Simulation summary

r2SCAN predicts that tetragonal HfLi<sub>4</sub>S<sub>4</sub> (I-42m, tetragonal) has a calculated energy band gap of 3.57 eV.

r2SCAN shifted to the HSE06 gap predicts that monoclinic lanthanum dititanate (C2/m, monoclinic) has a n (λ = 589 nm, E at 31° to c) of 1.92, a n (E ∥ b, λ = 589 nm) of 1.96 and a refractive index at 589 nm in a direction 43° from the a axis of 1.97.

r2SCAN predicts that the (10-11) surface of Ti2N2S (P63/mmc) (ending in N over TiNS) has a displacement of surface nitrogen atoms away from the middle of the slab of -0.04 Å.

r2SCAN gives orthorhombic NpSrTl<sub>2</sub>F<sub>8</sub> (Pmmm, orthorhombic) an electron density-of-states effective mass of 20 m_e, an effective density of states for electrons at T = 300 K of 2.3e+21 cm⁻³, a ΔE to next CB (same spin) of 0.00 eV, a spin splitting between the conduction band edges of 0.85 eV, a valence-band hole effective mass of 6.1 m_e and a density of states effective mass of holes of 4.3 m_e.

r2SCAN shifted to the HSE06 gap predicts that monoclinic InNi<sub>2</sub>SeS<sub>2</sub> (Cc, monoclinic) has a calculated excess of the optical onset over the energy gap of 0.13 eV, an absorption threshold for vertical transitions at α = 10 μm⁻¹ of 1.61 eV, an optical absorption coefficient for vertical transitions at a wavelength of 589 nm of 63 per μm and a η<sub>max</sub> of an ideal 0.5 μm thick solar cell (direct transitions only) of 28.6 %.

r2SCAN gives La2Mg4PdPt (Amm2) a lightness (L*) of 83, a CIE 1976 a* coordinate of -1, a b* value of 4 and a chroma in the CIE L*a*b* colour space of 5.

QSGW predicts that orthorhombic TlCs<sub>2</sub>PO<sub>4</sub> (Imm2, orthorhombic) has a calculated smallest direct gap of 6.938 eV and an optical transition energy (median) of 14.00 eV.

r2SCAN gives orthorhombic GaNi<sub>3</sub>La<sub>3</sub> (Cmcm, orthorhombic) a calculated energy band gap of 0.00 eV.

PBEsol gives AlB2N2P (P3m1) an E<sub>f</sub> of -0.67 eV/atom.

r2SCAN with HSE06 band edges gives a Li substitutional on Ca in tetragonal tricalcium aluminate (I4/mmm, tetragonal) (4e (0, 0, 0.18), under optimal growth conditions for forming this defect) (remark: further charges may be stable) a charge-state 0 formation energy (E<sub>F</sub> at the VB maximum) of 1.74 eV and a charge-state -1 formation energy (E<sub>F</sub> at the VB maximum) of 2.34 eV.

r2SCAN gives TiRuGa (I4mm) a magnitude of the Ru quadrupole coupling constant of 91.4 MHz, a highest pure quadrupole resonance frequency of ruthenium of 27.4 MHz, a zz component of the Ga electric-field-gradient tensor in its principal axis system of -4.10 ×10²¹ V/m², an asymmetry parameter of the electric field gradient at Ga of 0.00, a magnitude of the Ga quadrupole coupling constant of 17.0 MHz and a highest pure quadrupole resonance frequency of gallium of 8.48 MHz.

r2SCAN+rVV10 with HSE06 band edges gives C2/m NbTe2(20-1) on Fm-3m AgBr(111) (remark: this method failed a lab check: a barrier's change between two metals on one substrate) an E<sub>c</sub> − E<sub>F</sub> at the interface of 1.42 eV and an E<sub>F</sub> − E<sub>v</sub> at the interface of 0.525 eV.

optB88-vdW predicts that rhombohedral TiSnGe2Se6 (R3, No. 146) has an E<sub>f</sub> of -0.53 eV/atom.

r2SCAN+rVV10 with HSE06 band edges gives a Nd substitutional on Hg in rhombohedral InHgAsSe (R3m, rhombohedral) (remark: 4f levels left out) an ε(+1/0) − E<sub>v</sub> of 0.20 eV and an E<sub>c</sub> − ε(+1/0) of 0.00 eV.

r2SCAN+rVV10 gives In2SnAs3 (Imm2) a reflectance at 450 nm of 37 %, a reflectance at 550 nm of 37 %, a reflectance at 633 nm of 33 % and a reflectance at 650 nm of 32 %.

r2SCAN gives the (101) surface of BaIn4 (I4/mmm) (ending in half a plane of Ba over In) an isotropic surface stress f (tensile positive) of 0.7 N/m.